{"formula": "Ta₂Ru₃", "sg": "I4/mmm", "xc": "r2SCAN", "C_abs/V of a small sphere in water (400–700 nm) [μm²/μm³]": 7.4, "C_abs/V of a small sphere in water (700–1350 nm) [μm²/μm³]": 3.3}
{"formula": "Ni₂RhPt", "sg": "I4/mmm", "xc": "r2SCAN", "C_abs/V of a small sphere in water (400–700 nm) [μm²/μm³]": 12, "C_abs/V of a small sphere in water (700–1350 nm) [μm²/μm³]": 2.8}
{"formula": "Hf₃Al₄C₆", "sg": "R3̄m", "xc": "r2SCAN", "C_abs/V of a small sphere in water (400–700 nm) [μm²/μm³]": 14, "C_abs/V of a small sphere in water (700–1350 nm) [μm²/μm³]": 6.7}
{"formula": "La₅IrS₄", "sg": "I4/m", "xc": "r²SCAN+rVV10", "C_abs/V of a small sphere in water (400–700 nm) [μm²/μm³]": 16, "C_abs/V of a small sphere in water (700–1350 nm) [μm²/μm³]": 13}
{"formula": "SrCa2Ag2", "sg": "I4/mmm", "xc": "r2SCAN", "C_abs/V of a small sphere in water (400–700 nm) [μm²/μm³]": 63, "C_abs/V of a small sphere in water (700–1350 nm) [μm²/μm³]": 4.5}
{"formula": "La₅Cu₄Ag", "sg": "P4/mmm", "xc": "r2SCAN", "C_abs/V of a small sphere in water (400–700 nm) [μm²/μm³]": 23, "C_abs/V of a small sphere in water (700–1350 nm) [μm²/μm³]": 7.7}
{"formula": "Ag3Zn2Ga6", "sg": "R-3m", "xc": "r2SCAN", "C_abs/V of a small sphere in water (400–700 nm) [μm²/μm³]": 5.2, "C_abs/V of a small sphere in water (700–1350 nm) [μm²/μm³]": 1.7}
{"formula": "Ag₂Mg₂F₇", "sg": "Fd3̄m", "xc": "r2SCAN", "C_abs/V of a small sphere in water (400–700 nm) [μm²/μm³]": 4.5, "C_abs/V of a small sphere in water (700–1350 nm) [μm²/μm³]": 1.9}
{"formula": "ScCuZn₂", "sg": "Cmcm", "xc": "r2SCAN", "C_abs/V of a small sphere in water (400–700 nm) [μm²/μm³]": 16, "C_abs/V of a small sphere in water (700–1350 nm) [μm²/μm³]": 5.6}
{"formula": "Cr2MnRu", "sg": "P4mm", "xc": "r2SCAN", "C_abs/V of a small sphere in water (400–700 nm) [μm²/μm³]": 7.8, "C_abs/V of a small sphere in water (700–1350 nm) [μm²/μm³]": 3.5}
{"formula": "OsTe2", "sg": "Pa-3", "xc": "r2SCAN", "C_abs/V of a small sphere in water (400–700 nm) [μm²/μm³]": 3.9, "C_abs/V of a small sphere in water (700–1350 nm) [μm²/μm³]": 0.46}
{"formula": "Mg₄Au₂Ga", "sg": "R3̄m", "xc": "r2SCAN", "C_abs/V of a small sphere in water (400–700 nm) [μm²/μm³]": 10, "C_abs/V of a small sphere in water (700–1350 nm) [μm²/μm³]": 2.8}
{"formula": "BaSrPd", "sg": "Imma", "xc": "r2SCAN", "C_abs/V of a small sphere in water (400–700 nm) [μm²/μm³]": 39, "C_abs/V of a small sphere in water (700–1350 nm) [μm²/μm³]": 9.0}
{"formula": "Ba₂LaPd₉", "sg": "R3̄m", "xc": "r2SCAN", "C_abs/V of a small sphere in water (400–700 nm) [μm²/μm³]": 15, "C_abs/V of a small sphere in water (700–1350 nm) [μm²/μm³]": 4.5}
{"formula": "MgNiSi", "sg": "I4/mmm", "xc": "r2SCAN", "C_abs/V of a small sphere in water (400–700 nm) [μm²/μm³]": 23, "C_abs/V of a small sphere in water (700–1350 nm) [μm²/μm³]": 6.6}
{"formula": "CaTaAs₂", "sg": "R3̄m", "xc": "r2SCAN", "C_abs/V of a small sphere in water (400–700 nm) [μm²/μm³]": 15, "C_abs/V of a small sphere in water (700–1350 nm) [μm²/μm³]": 6.6}